DFT results

According to MACE-MPA-0 (machine-learned potential), SnSiC2 (space group P-4m2) has a volume of the unit cell (4 atoms) of 53.16 Å³ and a volume per atom of 13.29 Å³.

According to r2SCAN+rVV10, delta′-niobium nitride (remark: doubtful: the pseudopotential, basis or grid may have caused an error) has a volume of the unit cell of 43.43 Å³, a number of atoms in the cell of 4 and a volume per atom of 10.86 Å³.

According to r2SCAN+U, triclinic VPO5H (space group P-1) has a volume of the unit cell of 169.1 Å³ and a number of atoms in the cell of 16.

According to r2SCAN+rVV10, CSe2 (space group P42/mnm) has a volume of the unit cell of 179.1 Å³ and a number of atoms in the cell of 6.

According to HSE, CdSc3Ag2 (space group P4/mmm) has a volume of the unit cell of 125.1 Å³ and a number of atoms in the cell of 6.

According to DFT-LDA, rhombohedral Al2InYO6 (space group R32) has a volume of the unit cell (hexagonal axes) of 289.9 Å³ and a number of formula units Z of 3.

According to r²SCAN, tetragonal HgPbF4 (space group I4_1/amd) has a volume of the unit cell (Z = 4) of 375.1 Å³.

At the HSEsol level, trigonal LiKCsSb (space group P-3m1) shows a volume of the unit cell of 300.4 Å³ and a number of atoms in the cell of 8.